Simulation summary

tricopper arsenide (Cu3As) in #221, (1 1 1) face
functional: r²SCAN
workfunction: 4.68 eV

glaserite-type Cs3NaMo2O8
functional: r²SCAN
V/N: 20.5 Å^3/atom

CaPt3O6 in #65, temperature: 300
functional: r²SCAN
largest principal value of the r2SCAN BTE lattice thermal conductivity tensor at 300 K: 50.31 W m⁻¹ K⁻¹
average lattice thermal conductivity κ_L at 300 K without isotope scattering (Boltzmann transport equation, r2SCAN): 43.24 W m⁻¹ K⁻¹
four-phonon (4ph) share of scattering among the phonons responsible for heat transport at 300 K from the Peierls–Boltzmann equation in r2SCAN: 4.5 %
κ-weighted median phonon MFP (r2SCAN, BTE, 300 K): 166.0 nm
κ_lat along the a axis at 300 K from the phonon Boltzmann equation in r2SCAN: 42.26 W m⁻¹ K⁻¹
BTE-calculated b-direction phonon thermal conductivity κ_ph at 300 K in r2SCAN: 35.38 W m⁻¹ K⁻¹

ScAl2CNO in R-3m, Cl substituting for O, 1 in 8
functional: LDA
remark: doubtful
cell spin magnetic moment: 0.000 μB
maximum site-projected spin moment: 0.000 μB